Calculated properties

According to r2SCAN, YBO2Se [Cmc21] has an electronic permittivity by r2SCAN of 3.96.